## KSmB12 [Fm-3m]
r²SCAN, for the best-conducting or the mean polarisation results
photon energy at which transitions between bands give an ε2 of 1 for the best-conducting or the mean polarisation: 1.90 eV
energy of the lowest plasmon for the best-conducting or the mean polarisation: 0.61 eV

## Li<sub>3</sub>H<sub>2</sub> [#166]
r²SCAN+rVV10, for the best-conducting or the mean polarisation results
photon energy at which transitions between bands give an ε2 of 1 for the best-conducting or the mean polarisation: 2.72 eV
energy of the lowest plasmon for the best-conducting or the mean polarisation: 2.09 eV